First-principles data

FeV<sub>3</sub>P<sub>6</sub>O<sub>24</sub> in R3 by HSE06 → electronic permittivity 4.35, refractive index 2.08, birefringence 0.067, reflectance below the gap 0.124, electronic polarisability 54.1 Å³ per formula unit
HfMo2O8 in P-3m1 by r2SCAN and r2SCAN+rVV10 → electronic permittivity 3.75, ionic permittivity 6.94, refractive index 1.94, birefringence 0.142, reflectance below the gap 0.102, electronic polarisability 19.3 Å³ per formula unit
ilmenite-type MnGeO3 in R-3 by PBEsol+U → electronic permittivity 4.38, ionic permittivity 9.30, refractive index 2.09, birefringence 0.047, reflectance below the gap 0.125, electronic polarisability 6.67 Å³ per formula unit; vs lab value: MnGeO3 (orthopyroxene (enstatite type), Pbca): refractive index = 1.833 (single crystal, at 589 nm, middle principal value)
Li2MnSnS4 in Pna21 by r2SCAN and HSE06 → electronic permittivity 4.40, ionic permittivity 2.58, refractive index 2.10, birefringence 0.052, reflectance below the gap 0.126, electronic polarisability 22.4 Å³ per formula unit
BiSb<sub>3</sub>Te<sub>6</sub> in R3m by r2SCAN and r2SCAN+rVV10 → electronic permittivity 33.3, ionic permittivity 97.5, refractive index 5.77, birefringence 1.425, reflectance below the gap 0.496, electronic polarisability 73.0 Å³ per formula unit
Pt<sub>2</sub>PdSrO<sub>6</sub> in Cmmm by HSE06 → electronic permittivity 6.94, refractive index 2.63, birefringence 0.176, reflectance below the gap 0.202, electronic polarisability 19.5 Å³ per formula unit
Zn<sub>3</sub>Te<sub>2</sub>Se in Cc by HSE06 → electronic permittivity 6.97, refractive index 2.64, birefringence 0.005, reflectance below the gap 0.203, electronic polarisability 24.9 Å³ per formula unit
Ce<sub>2</sub>SeF<sub>4</sub> in R-3m by r2SCAN+U and HSE06 → electronic permittivity 4.05, ionic permittivity 13.7, refractive index 2.01, birefringence 0.085, reflectance below the gap 0.113, electronic polarisability 13.8 Å³ per formula unit